Computed values

Task: estimate the WC result for Na1 S1 Se1 Y1 (space group R3m).
Answer: conventional cell volume (hexagonal axes) 281.8 Å³ and number of formula units Z 3

Q: What does DFT-r2SCAN give for As2 H1 Rb1 Zn2 (space group P3m1)?
A: The volume of the unit cell (6 atoms) is 131.9 Å³ and the volume per atom is 21.98 Å³.

Task: estimate the SevenNet-l3i5 (machine-learned potential) result for Bi2 La1 (space group Cmcm).
Answer: unit-cell volume 391.6 Å³ and number of formula units Z 4

Task: estimate the DFT-r2SCAN result for Fe8Co4Si3Ge (space group P-43m).
Answer: volume of the unit cell 175.5 Å³ and number of formula units Z 1